First-principles data

SiTeS (space group P2$_{1}$/c, no. 14) / r2SCAN / unit cell volume (Z = 4) 376.0 Å³
BiLa$_{6}$O$_{12}$ (space group R$\bar{3}$, no. 148) / r2SCAN / volume of the conventional unit cell (hexagonal axes) 943.9 Å³ / number of atoms in the cell 57